Ru$_{6}$NiTa$_{5}$ (space group Immm) by r2SCAN -> ⟨V$_{Bader}$⟩(Ta) 13.0 Å³, ⟨V$_{Bader}$⟩(Ni) 12.5 Å³, ⟨V$_{Bader}$⟩(Ru) 17.5 Å³
Al$_{2}$Ru$_{3}$Sc$_{2}$ (space group C2/m) by r2SCAN -> Sc 3d partial density of states at the Fermi level per eV per Sc atom 0.19, Ru 4d partial density of states at the Fermi level per eV per Ru atom 0.24, Al 3p partial density of states at the Fermi level per eV per Al atom 0.14
InNbO4 (space group P2/c) by r2SCAN -> occupation n_2p per O atom 4.9, VBM-referenced center of mass of the occupied O 2p partial DOS -2.03 eV
GaZn$_{2}$AgO$_{4}$ (space group I-42m), V$_{Ag}$ defect, at the chemical potentials of the host's decomposition phases by r2SCAN with HSE06 band edges (remark: further charges may be stable) -> formation energy with the Fermi level at midgap 1.09 eV
Sr2Ir3PtSb4 (space group P-4m2) by r2SCAN -> Im ε$_{inter}$ at ħω = 0.5 eV 42, Im ε$_{inter}$ at ħω = 0.75 eV 49, Im ε$_{inter}$ at ħω = 1 eV 26, Im ε$_{inter}$ at ħω = 1.25 eV 25, Im ε$_{inter}$ at ħω = 1.5 eV 19, Im ε$_{inter}$ at ħω = 2 eV 8.9
Pu$_{2}$MgK$_{2}$Se$_{6}$ (space group C2/m) by r2SCAN+rVV10 -> energy above the convex hull 60 meV atom⁻¹, energy of cohesion 4.03 eV/atom, calculated density 5.31 g/cm^3, DFT+SOC formation energy -1.569 eV/atom
ordered Sr$_{0.25}$Ca$_{0.75}$Te (space group Cmmm) by r2SCAN + SOC -> intrinsic carrier concentration n$_{i}$ at T = 900 K 2e+15 per cm³
Li2MgSi (space group P-43m), Al on Mg's site, site 3c at 0 0.5 0.5 by DD-RSH-CAM -> transition level ε(1+/0) measured from the VBM 0.43 eV, transition level ε(1+/0) measured down from the CBM 0.02 eV